DFT results

Task: estimate the r²SCAN result for trigonal Ga3O14SbSi2Sr3 (space group P321).
Answer: powder d 0.59 pm/V, largest d with pump and harmonic polarised alike 0.85 pm/V and Miller ratio 0.064 pm/V

Q: What does r²SCAN give for orthorhombic Se4SnZr (space group Imm2)?
A: The powder d is 60.6 pm/V, the largest d with pump and harmonic polarised alike is 102 pm/V and the Miller ratio is 0.091 pm/V.

Q: What does r²SCAN give for trigonal Ge3O8Si (space group P3221)?
A: The powder d is 0.87 pm/V, the largest d with pump and harmonic polarised alike is 1.26 pm/V and the Miller ratio is 0.153 pm/V.

Q: What does r²SCAN give for cubic N12OP6Zn4 (space group I-43m)?
A: The powder d is 2.47 pm/V, the largest d with pump and harmonic polarised alike is 3.38 pm/V, the refractive index is 2.035 and the Miller ratio is 0.080 pm/V.

Q: What does r²SCAN give for Ge4SeS3 (space group Pm)?
A: The powder d is 52.6 pm/V, the largest d with pump and harmonic polarised alike is 90.9 pm/V and the Miller ratio is 0.036 pm/V.

Q: What does r²SCAN give for Sr3Lu4O9 (space group R3)?
A: The powder d is 1.40 pm/V, the largest d with pump and harmonic polarised alike is 2.00 pm/V and the Miller ratio is 0.069 pm/V.

Q: What does r²SCAN give for tetragonal AlBiCu2Se4 (space group I-42m)?
A: The powder d is 37.4 pm/V, the largest d with pump and harmonic polarised alike is 51.1 pm/V and the Miller ratio is 0.056 pm/V.

Q: What does r²SCAN give for Na3ReO5 (space group P3121)?
A: The powder d is 0.33 pm/V, the largest d with pump and harmonic polarised alike is 0.48 pm/V and the Miller ratio is 0.041 pm/V.

Q: What does r²SCAN give for AlPSe3S (space group P1)?
A: The powder d is 26.9 pm/V, the largest d with pump and harmonic polarised alike is 43.7 pm/V and the Miller ratio is 0.244 pm/V.

Q: What does r²SCAN give for monoclinic KLaS4Si (space group P21)?
A: The powder d is 1.14 pm/V, the largest d with pump and harmonic polarised alike is 1.54 pm/V and the Miller ratio is 0.029 pm/V.

Task: estimate the r²SCAN result for monoclinic Ge3Se4Sn (space group Pm).
Answer: powder d 54.7 pm/V, largest d with pump and harmonic polarised alike 91.1 pm/V and Miller ratio 0.028 pm/V

Task: estimate the r²SCAN result for cubic As4Se8Si (space group F-43m).
Answer: powder d 20.3 pm/V, largest d with pump and harmonic polarised alike 27.8 pm/V, refractive index 3.61 and Miller ratio 0.012 pm/V

Q: What does r²SCAN give for ZrTiS6 (space group Pm)?
A: The powder d is 16.1 pm/V, the largest d with pump and harmonic polarised alike is 20.2 pm/V and the Miller ratio is 0.043 pm/V.

Q: What does r²SCAN give for Sm3Si6N11 (space group P4bm)?
A: The powder d is 3.54 pm/V, the largest d with pump and harmonic polarised alike is 3.92 pm/V and the Miller ratio is 0.056 pm/V.

Q: What does r²SCAN give for orthorhombic InS3Y (space group Ama2)?
A: The powder d is 8.66 pm/V, the largest d with pump and harmonic polarised alike is 12.8 pm/V and the Miller ratio is 0.128 pm/V.

Q: What does r²SCAN give for tetragonal Cd2CuGaTe4 (space group I-42m)?
A: The powder d is 101 pm/V, the largest d with pump and harmonic polarised alike is 137 pm/V and the Miller ratio is 0.166 pm/V.

Task: estimate the r²SCAN result for orthorhombic N4SiSnZn2 (space group Pmn21).
Answer: powder d 1.81 pm/V, largest d with pump and harmonic polarised alike 4.36 pm/V and Miller ratio 0.018 pm/V

Task: estimate the r²SCAN result for tetragonal AgAl5Se8 (space group P-42m).
Answer: powder d 7.40 pm/V, largest d with pump and harmonic polarised alike 10.1 pm/V and Miller ratio 0.074 pm/V

Task: estimate the r²SCAN result for tetragonal CdMg2Te5Zn2 (space group I-4m2).
Answer: powder d 26.8 pm/V, largest d with pump and harmonic polarised alike 36.6 pm/V and Miller ratio 0.164 pm/V

Q: What does r²SCAN give for KBe2(BO3)F2 (space group R32)?
A: The powder d is 0.37 pm/V, the largest d with pump and harmonic polarised alike is 0.54 pm/V and the Miller ratio is 0.246 pm/V.